Bi₂Ca₂Se₅ [P3̄m1, #164], bismuth-on-selenium antisite, Wyckoff 2d, x = 1/3, y = 2/3, z = 0.41 by r²SCAN+rVV10 with HSE06 band edges (remark: further charges may be stable) → emission linewidth at 300 K for electron capture by the 0 charge state 0.24 eV
cubic GaAs, bismuth substitutional on gallium by DD-RSH-CAM (remark: further charges may be stable) → spectral width of the emission at T = 300 K (h⁺ capture, initial q = 0) 0.23 eV